Simulation summary

compound  space group  system  theory  remark  result  measured
LuGa2  Imma  -  r²SCAN  -  EFG tensor eigenvalue Vzz for Lu -2.49 ×10²¹ V/m²; ηQ(Lu) 0.07; Lu quadrupolar coupling magnitude 210 MHz; position of the highest-frequency peak in the lutetium NQR spectrum 45.1 MHz; EFG tensor eigenvalue Vzz for Ga 4.74 ×10²¹ V/m²; ηQ(Ga) 0.00  -
In₁₁AuRb₈  P6₃/m, No. 176  -  r²SCAN  -  incompressibility 13 GPa  -
TlSe-type InGaSe2  I4/mcm  -  HSE06+SOC  -  intrinsic σ/τ along the a axis at 300 K 0.28 ×10¹⁸ per Ω m s; intrinsic σ/τ along the a axis at 600 K 1.6 ×10¹⁸ per Ω m s; intrinsic σ/τ along the a axis at 900 K 3.7 ×10¹⁸ per Ω m s; σc/τ (undoped, 300 K) 0.22 ×10¹⁸ per Ω m s; σc/τ (undoped, 600 K) 1.5 ×10¹⁸ per Ω m s; σc/τ (undoped, 900 K) 3.8 ×10¹⁸ per Ω m s  -
Ga₂Zn₁₀Mg  Fmmm, No. 69  -  r²SCAN  -  plasma frequency ωp 6.72 eV; RMS Fermi velocity 10.6 ×10⁵ m/s; electrical resistivity times electron MFP 12.2 ×10⁻¹⁶ Ω m²; minimum unscreened plasma frequency 6.03 eV; maximum plasma energy ħω_p 7.84 eV; product of resistivity and electron mean free path along the most favourable axis 9.77 ×10⁻¹⁶ Ω m²  -
gallium monoxide  Pbca, No. 61  temperature: 300, bands: hse06, carriers: electrons, doping: 19  phonons at Γ and the response to a field (r²SCAN)  -  DC dielectric constant specified in the AMSET settings 8.4; effective phonon energy for polar optical scattering 56 meV  -
Bi₂La₃Te  Immm, No. 71  -  r²SCAN+rVV10  -  44 component of the elastic stiffness tensor in Voigt notation 18.0 GPa; 55 component of the elastic stiffness tensor in Voigt notation 62.8 GPa; 66 component of the elastic stiffness tensor in Voigt notation 18.3 GPa  -
Mo₈W₂NbTa  P1̄, No. 2  (100)-plane biaxial strain: -1.2%  r²SCAN  -  unit cell dimension a 5.296 angstrom; cell length b 6.273 angstrom; c lattice constant 6.848 angstrom; density ρ 12.32 g/cm3; mean NN distance 2.704 angstrom; shortest center-to-vertex distance in the Ta coordination polyhedron 2.743 angstrom  -
La2MgO2Se2  P-4m2  -  r²SCAN  signs depend on the cell's orientation  d31 (SHG) 1.60 pm/V  -
molybdenum trioxide-II  -  ion: H, by: interstitial, directions: 3  a search for hops corrected in HSE06 (with a learned potential, which alone relaxed some or all structures)  -  HSE06 3D percolation barrier for interstitial H migration 0.66 eV  -
AlPt₂Li  P4/mmm, No. 123  -  r²SCAN  -  incompressibility 170 GPa  -
CuLi₃O₃  P4₂/mnm, No. 136  absolute temperature 300 K  r²SCAN  -  phonon frequency at which cumulative κ_lat reaches 50% of the total 71 cm-1; phonon frequency at which cumulative κ_lat reaches 90% of the total 290 cm-1  -
Rh₉MnTa₂  P4/mmm, No. 123  -  r²SCAN  -  nearest-neighbour Ta–Rh distance 2.69 angstrom; nearest-neighbour Mn–Rh distance 2.71 angstrom; distance between nearest rhodium atoms 2.71 angstrom  -
C₄H₁₂Br₄PtS₂  P2₁/c, No. 14  -  r²SCAN+rVV10  -  4p orbital population per Br atom (occupied states) 5.4; occupied Br 4p band centre relative to the VBM -1.16 eV  -
tungsten trioxide  Im3̄, No. 204  -  r²SCAN  -  energy above hull (E_hull) 41 meV/atom; E_coh per atom 6.40 eV per atom; density ρ 7.37 g/cm3; formation enthalpy with spin-orbit coupling -2.258 eV per atom  WO3 (P21/c): cohesive energy = 2439.8 kJ/mol (atomisation enthalpy at 298 K), density = 7.16 g/cm³, formation enthalpy = -201.45 kcal/mol (298 K, yellow form)
amorphous AlN (atomic ratio Al:N = 50:50)  -  hydrogen at an interstitial site, mean value for the sites sampled  HSE  this method failed its lab check in oxides; a learned potential made the glass  charge-state transition level (+/-) referenced to the VBM 2.66 eV; charge-state transition level (+/-) under the CBM 0.86 eV  -
La₄Si₂O₇S₃  I4₁/amd, No. 141  vanadium incorporated on the lanthanum sublattice, 16h site at (0, 0.01, 0.34), under the most favorable growth conditions for the defect  r²SCAN with HSE06 band edges  further charges may be stable  formation energy (EF = Eg/2) 1.54 eV  -